| Crystal | Space group | Functional | Result |
|---|---|---|---|
| AgIn2 | P63/mmc | HSE | conventional cell volume (6 atoms) 136.0 Å³ |
| Cu2ZnO4 | I41/a, No. 88 | r²SCAN | cell volume V 270.2 Å³; number of atoms in the cell 28 |
| LiSbTeSe | R3m, No. 160 | r²SCAN | volume of the unit cell (hexagonal axes) 313.7 Å³; number of atoms in the cell 12 |
| Co3Si | P63/mmc | r2SCAN+rVV10 | unit cell volume 80.45 Å³; number of atoms in the cell 8 |